| Crystal | Symmetry | Theory | Refractive index from the r2SCAN meta-GGA | r2SCAN birefringence | measured |
|---|---|---|---|---|---|
| inverse perovskite LiBaF3 | - | r2SCAN, on the structure from HSE06, of the electrons alone, at long wavelengths | 1.579 | 0.000 | refractive index 1.64 (at 193 nm) |
| As2 K2 O6 Ti1 | R-3m, No. 166 | r2SCAN, on the structure from r2SCAN, of the electrons alone, at long wavelengths | 2.005 | 0.437 | - |